First-principles data

HSE06 with spin–orbit coupling run on AgMgF3 (R-3c), electrons finished: highest power factor normalised by the relaxation time at 300 K = 2.9 ×10¹⁰ W/(m K² s), highest power factor normalised by the relaxation time at 600 K = 8.2 ×10¹⁰ W/(m K² s), highest power factor normalised by the relaxation time at 900 K = 15 ×10¹⁰ W/(m K² s)
r2SCAN with spin–orbit coupling run on double perovskite Ca₂GaTaO₆, conduction electrons finished: highest power factor normalised by the relaxation time at 300 K = 11 ×10¹⁰ W/(m K² s), highest power factor normalised by the relaxation time at 600 K = 19 ×10¹⁰ W/(m K² s), highest power factor normalised by the relaxation time at 900 K = 19 ×10¹⁰ W/(m K² s)
r2SCAN with spin–orbit coupling run on Rb₃MgH₅ (I4/mcm), conduction electrons finished: highest power factor normalised by the relaxation time at 300 K = 13 ×10¹⁰ W/(m K² s), highest power factor normalised by the relaxation time at 600 K = 35 ×10¹⁰ W/(m K² s), highest power factor normalised by the relaxation time at 900 K = 56 ×10¹⁰ W/(m K² s)
r2SCAN with spin–orbit coupling run on MgZn2O3 (Cc), electrons finished: highest power factor normalised by the relaxation time at 300 K = 2.1 ×10¹⁰ W/(m K² s), highest power factor normalised by the relaxation time at 600 K = 5.9 ×10¹⁰ W/(m K² s), highest power factor normalised by the relaxation time at 900 K = 11 ×10¹⁰ W/(m K² s)
r2SCAN with spin–orbit coupling run on SrErCuS₃ (Cmcm), p-type transport finished: highest power factor normalised by the relaxation time at 300 K = 9.4 ×10¹⁰ W/(m K² s), highest power factor normalised by the relaxation time at 600 K = 24 ×10¹⁰ W/(m K² s), highest power factor normalised by the relaxation time at 900 K = 34 ×10¹⁰ W/(m K² s)
r2SCAN with spin–orbit coupling run on Sr₂CdWO₆ (P2₁/c), conduction electrons finished: highest power factor normalised by the relaxation time at 300 K = 10 ×10¹⁰ W/(m K² s), highest power factor normalised by the relaxation time at 600 K = 13 ×10¹⁰ W/(m K² s), highest power factor normalised by the relaxation time at 900 K = 12 ×10¹⁰ W/(m K² s)
DFT-HSE06 run on DyH3 (P-3c1), holes finished: highest power factor normalised by the relaxation time at 300 K = 2.4 ×10¹⁰ W/(m K² s), highest power factor normalised by the relaxation time at 600 K = 6.8 ×10¹⁰ W/(m K² s), highest power factor normalised by the relaxation time at 900 K = 12 ×10¹⁰ W/(m K² s)
HSE06 with spin–orbit coupling run on antiperovskite Sc3InC (Pm-3m), holes finished: highest power factor normalised by the relaxation time at 300 K = 5.7 ×10¹⁰ W/(m K² s), highest power factor normalised by the relaxation time at 600 K = 19 ×10¹⁰ W/(m K² s), highest power factor normalised by the relaxation time at 900 K = 33 ×10¹⁰ W/(m K² s)